DFT results

| Formula | Symmetry | Theory | Result |
|---|---|---|---|
| Nb6VAl | Pm-3 | PET-MAD-S 1.6 (machine-learned potential) | volume of the unit cell (8 atoms) 140.2 Å³ |
| CdMg4S2Se3 | Imm2 | PET-OMAD-S (machine-learned potential) | volume of the unit cell 501.0 Å³; number of formula units Z 2 |
| triclinic Cu3SbTe2S2 | P1 | r2SCAN | volume of the unit cell 186.7 Å³; number of atoms in the cell 8 |
| hexagonal calcium hydroxybromide | P6_3mc | r2SCAN | volume of the unit cell (Z = 2) 138.6 Å³ |
| zinc-blende GaN | F-43m | LDA | volume of the unit cell 88.40 Å³; number of formula units Z 4; volume per atom 11.05 Å³ |
| tetragonal Ag3TlGa2Te6 | I-4 | r2SCAN | volume of the unit cell (48 atoms) 1546 Å³ |
| cubic YNb31N32 | Pm-3m | r2SCAN | volume of the unit cell (Z = 1) 692.5 Å³ |
| CsTlClI | P4mm | PBEsol | volume of the unit cell (Z = 1) 177.1 Å³ |
| cubic V4RhPt | F-43m | TM | volume of the unit cell 320.1 Å³; number of formula units Z 4; volume per atom 13.34 Å³ |
| CsCl-type CoSi | Pm-3m | PBE | volume of the unit cell 21.62 Å³; number of formula units Z 1 |
| monoclinic CuGaBr4 | C2 | TM | volume of the unit cell 328.8 Å³; number of formula units Z 2; volume per atom 27.40 Å³ |
| cubic ReP2H8Br6 | Fm-3m | r2SCAN+rVV10 | volume of the unit cell 1274 Å³; number of atoms in the cell 68 |
| Ti3SnC4 | Pm-3m | r2SCAN | volume of the unit cell (Z = 1) 87.44 Å³ |
| rock-salt NbC | Fm-3m | PBE | volume of the unit cell (8 atoms) 90.08 Å³ |
| LaNi9In2 | P4/mbm | r2SCAN | volume of the unit cell 331.4 Å³; number of formula units Z 2; volume per atom 13.81 Å³ |
| orthorhombic ordered LaZn2In0.5Ga0.5 | Pmm2 | r2SCAN | volume of the unit cell 171.2 Å³; number of atoms in the cell 8 |
| tetragonal ZrV4Ru5 | P4/mmm | MACE-MPA-0 (machine-learned potential) | volume of the unit cell (10 atoms) 145.6 Å³ |
| hexagonal YFe3AlSi | P6_3/mmc | MACE-MPA-0 (machine-learned potential) | volume of the unit cell (Z = 2) 176.2 Å³ |
| monoclinic In5P2N2Sb | C2 | GAM | volume of the unit cell 474.6 Å³; number of atoms in the cell 20 |
| tetragonal strontium selenogallate | I422 | r2SCAN+D4 | volume of the unit cell 371.4 Å³; number of atoms in the cell 14 |
| orthorhombic ordered Ba0.25Ca0.75S | Cmmm | HSE06 | volume of the unit cell 409.8 Å³; number of atoms in the cell 16 |
| trigonal Zr3SSe3Te2 | P3m1 | r2SCAN+D3(BJ) | volume of the unit cell (9 atoms) 241.0 Å³ |
| rhombohedral copper indium selenide | R3m | PBEsol | volume of the unit cell (hexagonal axes) 288.3 Å³; number of atoms in the cell 12 |
| orthorhombic LaYSc2O6 | Pmn2_1 | r2SCAN | volume of the unit cell 256.2 Å³; number of atoms in the cell 20; volume per atom 12.81 Å³ |
| orthorhombic ScTiNi | Pnma | r2SCAN | volume of the unit cell (12 atoms) 200.7 Å³ |
| rhombohedral Cd3SnSeTe3 | R3m | PBEsol | volume of the unit cell (hexagonal axes) 640.1 Å³; number of formula units Z 3; volume per atom 26.67 Å³ |
| tetragonal CePd4In3 | P4/mmm | PBE | volume of the unit cell 156.5 Å³; number of atoms in the cell 8 |
| Sc4AuSiN | Cmcm | r2SCAN | volume of the unit cell (28 atoms) 513.2 Å³ |
| tetragonal CuBiTe2 | I-42d | LDA | volume of the unit cell 523.2 Å³; number of atoms in the cell 16 |
| Sr4GeBr4 | P-43m | PET-OMat-S (machine-learned potential) | volume of the unit cell 377.5 Å³; number of formula units Z 1 |
| cubic CoMgIn3 | Pm-3m | PET-OMat-S (machine-learned potential) | volume of the unit cell (Z = 1) 123.8 Å³ |
| monoclinic RbLi(NO3)2 | P2_1 | r2SCAN | volume of the unit cell 288.6 Å³; number of formula units Z 2; volume per atom 14.43 Å³ |